Simulation summary

monoclinic CdZn4Se3Te2 (C2) was studied in Stillinger-Weber (force field), where its volume of the conventional unit cell (20 atoms) equals 519.1 Å³ and its volume per atom equals 25.95 Å³.
orthorhombic BaRh (Cmcm) was studied in DFT (r2SCAN), where its conventional cell volume (Z = 4) equals 243.7 Å³ and its volume per atom equals 30.46 Å³.